{"compound": "KAuP2", "space_group": "C2/c", "method": "DFT-r2SCAN", "mean net atomic charge of K from Bader analysis [e]": 0.79, "mean net atomic charge of Au from Bader analysis [e]": -0.30, "mean net atomic charge of P from Bader analysis [e]": -0.25}
{"compound": "NaSm(SeO3)(SeO4)", "space_group": "P21/c", "method": "DFT-r2SCAN", "mean net atomic charge of Na from Bader analysis [e]": 0.91, "mean net atomic charge of Sm from Bader analysis [e]": 2.33, "mean net atomic charge of Se from Bader analysis [e]": 2.52, "mean net atomic charge of O from Bader analysis [e]": -1.18}
{"compound": "La3ZnGa3", "space_group": "C2/m", "method": "DFT-r2SCAN", "mean net atomic charge of La from Bader analysis [e]": 1.27, "mean net atomic charge of Zn from Bader analysis [e]": -0.50, "mean net atomic charge of Ga from Bader analysis [e]": -1.11}
{"compound": "Hf2CrIr", "space_group": "Fm-3m", "method": "DFT-r2SCAN", "mean net atomic charge of Hf from Bader analysis [e]": 1.44, "mean net atomic charge of Cr from Bader analysis [e]": -0.26, "mean net atomic charge of Ir from Bader analysis [e]": -2.62}
{"compound": "Tl3Mg2ZnF9", "space_group": "P-3m1", "method": "DFT-r2SCAN", "mean net atomic charge of Tl from Bader analysis [e]": 0.88, "mean net atomic charge of Mg from Bader analysis [e]": 1.80, "mean net atomic charge of Zn from Bader analysis [e]": 1.52, "mean net atomic charge of F from Bader analysis [e]": -0.86}
{"compound": "HgN2F2", "space_group": "C2/m", "method": "r2SCAN+rVV10", "mean net atomic charge of Hg from Bader analysis [e]": 1.34, "mean net atomic charge of N from Bader analysis [e]": 0.00, "mean net atomic charge of F from Bader analysis [e]": -0.67}
{"compound": "Zr2Sb", "space_group": "C2/m", "method": "DFT-r2SCAN", "mean net atomic charge of Zr from Bader analysis [e]": 0.92, "mean net atomic charge of Sb from Bader analysis [e]": -1.85}
{"compound": "Sc8Cu2In", "space_group": "C2/m", "method": "DFT-r2SCAN", "mean net atomic charge of Sc from Bader analysis [e]": 1.02, "mean net atomic charge of Cu from Bader analysis [e]": -2.75, "mean net atomic charge of In from Bader analysis [e]": -2.49}
{"compound": "TlCeAuSe3", "space_group": "Cmcm", "method": "r2SCAN+rVV10", "mean net atomic charge of Tl from Bader analysis [e]": 0.61, "mean net atomic charge of Ce from Bader analysis [e]": 1.81, "mean net atomic charge of Au from Bader analysis [e]": -0.16, "mean net atomic charge of Se from Bader analysis [e]": -0.75}
{"compound": "ZrMnFe", "space_group": "Amm2", "method": "DFT-r2SCAN", "mean net atomic charge of Zr from Bader analysis [e]": 1.24, "mean net atomic charge of Mn from Bader analysis [e]": -0.51, "mean net atomic charge of Fe from Bader analysis [e]": -0.73}
{"compound": "Zr3Co8Au", "space_group": "P3m1", "method": "DFT-r2SCAN", "mean net atomic charge of Zr from Bader analysis [e]": 1.51, "mean net atomic charge of Co from Bader analysis [e]": -0.45, "mean net atomic charge of Au from Bader analysis [e]": -0.93}
{"compound": "GdCoSi2", "space_group": "Cmcm", "method": "DFT-r2SCAN", "mean net atomic charge of Gd from Bader analysis [e]": 1.55, "mean net atomic charge of Co from Bader analysis [e]": -0.94, "mean net atomic charge of Si from Bader analysis [e]": -0.31}